PdIrLaSi2 [I-4m2]; DFT (r2SCAN); 5d-projected local density of states at the Fermi level per eV per lanthanum atom 0.73; 4f-projected local density of states at the Fermi level per eV per lanthanum atom 0.079; 5d-projected local density of states at the Fermi level per eV per iridium atom 1.05; 4d-projected local density of states at the Fermi level per eV per palladium atom 0.58; 3p-projected local density of states at the Fermi level per eV per silicon atom 0.40
Ag3SF [C2/m]; DFT (r2SCAN); energy above the convex hull 10 meV atom⁻¹; crystal binding energy relative to isolated atoms 3.04 eV atom⁻¹; ρ 7.21 g/cm³